DFT results

We ran DFT (r2SCAN) on CoZr$_{6}$P$_{2}$ [#189] and found that its interband contribution to ε$_{2}$ at 3 eV is 13 and its interband contribution to ε$_{2}$ at 5 eV is 12. When AgSc$_{2}$Ge$_{2}$ [#127] is calculated with DFT (r2SCAN), the interband contribution to ε$_{2}$ at 0.5 eV is 36, the interband contribution to ε$_{2}$ at 0.75 eV is 28, the interband contribution to ε$_{2}$ at 1 eV is 20, the interband contribution to ε$_{2}$ at 1.25 eV is 17, the interband contribution to ε$_{2}$ at 1.5 eV is 17 and the interband contribution to ε$_{2}$ at 2 eV is 16. When InNb$_{3}$Ti [#12] is calculated with DFT (r2SCAN), the interband contribution to ε$_{2}$ at 3 eV is 19 and the interband contribution to ε$_{2}$ at 5 eV is 11. When Ni$_{8}$YCaC$_{2}$ [#191] is calculated with DFT (r2SCAN), the interband contribution to ε$_{2}$ at 3 eV is 12 and the interband contribution to ε$_{2}$ at 5 eV is 7.6. When Ta2Cu [I4/mcm] is calculated with DFT (r2SCAN), the interband contribution to ε$_{2}$ at 3 eV is 17 and the interband contribution to ε$_{2}$ at 5 eV is 12. We ran DFT (r2SCAN) on Pd$_{3}$La$_{2}$Sb [#194] and found that its interband contribution to ε$_{2}$ at 0.5 eV is 5.6, its interband contribution to ε$_{2}$ at 0.75 eV is 8.4, its interband contribution to ε$_{2}$ at 1 eV is 7.6, its interband contribution to ε$_{2}$ at 1.25 eV is 22, its interband contribution to ε$_{2}$ at 1.5 eV is 21 and its interband contribution to ε$_{2}$ at 2 eV is 27. We ran DFT (r2SCAN) on Al$_{2}$IrNiCo$_{2}$Mn$_{2}$ [#115] and found that its interband contribution to ε$_{2}$ at 0.5 eV is 31, its interband contribution to ε$_{2}$ at 0.75 eV is 26, its interband contribution to ε$_{2}$ at 1 eV is 21, its interband contribution to ε$_{2}$ at 1.25 eV is 18, its interband contribution to ε$_{2}$ at 1.5 eV is 16 and its interband contribution to ε$_{2}$ at 2 eV is 19. We ran r²SCAN+rVV10 on In$_{2}$AuSe$_{4}$ [#82] and found that its interband contribution to ε$_{2}$ at 0.5 eV is 11, its interband contribution to ε$_{2}$ at 0.75 eV is 9.5, its interband contribution to ε$_{2}$ at 1 eV is 3.4, its interband contribution to ε$_{2}$ at 1.25 eV is 1.7, its interband contribution to ε$_{2}$ at 1.5 eV is 1.6 and its interband contribution to ε$_{2}$ at 2 eV is 1.3. We ran DFT (r2SCAN) on PdRhCa$_{2}$ [#123] and found that its interband contribution to ε$_{2}$ at 3 eV is 5.1 and its interband contribution to ε$_{2}$ at 5 eV is 4.7. When Ni$_{9}$VMg$_{2}$ [#123] is calculated with DFT (r2SCAN), the interband contribution to ε$_{2}$ at 0.5 eV is 50, the interband contribution to ε$_{2}$ at 0.75 eV is 52, the interband contribution to ε$_{2}$ at 1 eV is 71, the interband contribution to ε$_{2}$ at 1.25 eV is 71, the interband contribution to ε$_{2}$ at 1.5 eV is 52 and the interband contribution to ε$_{2}$ at 2 eV is 31. When GaEr [#63] is calculated with DFT (r2SCAN), the interband contribution to ε$_{2}$ at 3 eV is 9.6 and the interband contribution to ε$_{2}$ at 5 eV is 11. When YLa$_{2}$As$_{3}$ [#139] is calculated with r²SCAN+rVV10, the interband contribution to ε$_{2}$ at 0.5 eV is 5.3, the interband contribution to ε$_{2}$ at 0.75 eV is 9.6, the interband contribution to ε$_{2}$ at 1 eV is 9.1, the interband contribution to ε$_{2}$ at 1.25 eV is 9.0, the interband contribution to ε$_{2}$ at 1.5 eV is 9.0 and the interband contribution to ε$_{2}$ at 2 eV is 8.7. When GaAu$_{3}$Ag$_{4}$ [#71] is calculated with DFT (r2SCAN), the interband contribution to ε$_{2}$ at 3 eV is 4.0 and the interband contribution to ε$_{2}$ at 5 eV is 4.2. We ran DFT (r2SCAN) on Au$_{4}$BaAs$_{3}$ [#123] and found that its interband contribution to ε$_{2}$ at 3 eV is 10 and its interband contribution to ε$_{2}$ at 5 eV is 6.0. When Ba2Ag4InGe3 [P-4m2] is calculated with DFT (r2SCAN), the interband contribution to ε$_{2}$ at 0.5 eV is 69, the interband contribution to ε$_{2}$ at 0.75 eV is 36, the interband contribution to ε$_{2}$ at 1 eV is 26, the interband contribution to ε$_{2}$ at 1.25 eV is 21, the interband contribution to ε$_{2}$ at 1.5 eV is 14 and the interband contribution to ε$_{2}$ at 2 eV is 8.2. We ran DFT (r2SCAN) on AlCo$_{2}$Sc [#225] and found that its interband contribution to ε$_{2}$ at 3 eV is 13 and its interband contribution to ε$_{2}$ at 5 eV is 12. We ran DFT (r2SCAN) on Cu$_{2}$YSi$_{2}$ [#139] and found that its interband contribution to ε$_{2}$ at 3 eV is 15 and its interband contribution to ε$_{2}$ at 5 eV is 9.2. When In$_{3}$Cu$_{7}$La$_{2}$ [#10] is calculated with DFT (r2SCAN), the interband contribution to ε$_{2}$ at 0.5 eV is 84, the interband contribution to ε$_{2}$ at 0.75 eV is 52, the interband contribution to ε$_{2}$ at 1 eV is 36, the interband contribution to ε$_{2}$ at 1.25 eV is 26, the interband contribution to ε$_{2}$ at 1.5 eV is 18 and the interband contribution to ε$_{2}$ at 2 eV is 14. We ran DFT (r2SCAN) on Fe$_{2}$LuB$_{2}$ [#139] and found that its interband contribution to ε$_{2}$ at 3 eV is 15 and its interband contribution to ε$_{2}$ at 5 eV is 6.7. When HfSc$_{5}$P$_{6}$ [#12] is calculated with DFT (r2SCAN), the interband contribution to ε$_{2}$ at 0.5 eV is 1.2, the interband contribution to ε$_{2}$ at 0.75 eV is 3.1, the interband contribution to ε$_{2}$ at 1 eV is 6.5, the interband contribution to ε$_{2}$ at 1.25 eV is 9.6, the interband contribution to ε$_{2}$ at 1.5 eV is 9.6 and the interband contribution to ε$_{2}$ at 2 eV is 12. When ZnPdRhHf [#119] is calculated with DFT (r2SCAN), the interband contribution to ε$_{2}$ at 0.5 eV is 17, the interband contribution to ε$_{2}$ at 0.75 eV is 17, the interband contribution to ε$_{2}$ at 1 eV is 25, the interband contribution to ε$_{2}$ at 1.25 eV is 29, the interband contribution to ε$_{2}$ at 1.5 eV is 23 and the interband contribution to ε$_{2}$ at 2 eV is 18. We ran DFT (r2SCAN) on Bi$_{4}$Rh$_{6}$Mg [#187] and found that its interband contribution to ε$_{2}$ at 0.5 eV is 52, its interband contribution to ε$_{2}$ at 0.75 eV is 38, its interband contribution to ε$_{2}$ at 1 eV is 31, its interband contribution to ε$_{2}$ at 1.25 eV is 28, its interband contribution to ε$_{2}$ at 1.5 eV is 24 and its interband contribution to ε$_{2}$ at 2 eV is 20. We ran DFT (r2SCAN) on Sc4PtAl3 [P4/mmm] and found that its interband contribution to ε$_{2}$ at 0.5 eV is 24, its interband contribution to ε$_{2}$ at 0.75 eV is 31, its interband contribution to ε$_{2}$ at 1 eV is 24, its interband contribution to ε$_{2}$ at 1.25 eV is 27, its interband contribution to ε$_{2}$ at 1.5 eV is 33 and its interband contribution to ε$_{2}$ at 2 eV is 25. When Y4Bi2PTe [P2/m] is calculated with r²SCAN+rVV10, the interband contribution to ε$_{2}$ at 0.5 eV is 3.0, the interband contribution to ε$_{2}$ at 0.75 eV is 1.8, the interband contribution to ε$_{2}$ at 1 eV is 5.0, the interband contribution to ε$_{2}$ at 1.25 eV is 6.7, the interband contribution to ε$_{2}$ at 1.5 eV is 7.8 and the interband contribution to ε$_{2}$ at 2 eV is 8.8.